Computed values

L12 Pt3Sn (space group Pm-3m, #221) | HISS | cell volume V: 63.96 Å³ | number of formula units Z: 1
Bi4Sb2Se3 (space group P-3m1) | rev-vdW-DF2 | cell volume V (9 atoms): 273.1 Å³